{"formula": "Fe1 O4 Zn3", "sg": "C222, no. 21", "xc": "r2SCAN+U", "calculated band gap [eV]": 0.00}
{"formula": "Rb2Ag2SnCl6", "sg": "C2/m", "xc": "r2SCAN+rVV10", "electron density of states mass [m_e]": 0.74, "effective density of conduction states at 300 K [per cm³]": 1.6e+19, "distance to the next conduction band [eV]": 0.83, "hole mass [m_e]": 1.0, "hole density of states mass [m_e]": 1.8, "effective density of valence states at 300 K [per cm³]": 6e+19}